Simulation summary

## NiFe2TiO6 [R3]
hybrid DFT (HSE06) results
mean atomic volume: 9.7 Å^3/atom